Simulation summary

When FeSr2N2 in C2/m is calculated with r²SCAN, the net magnetic moment is 0.00 μB/atom.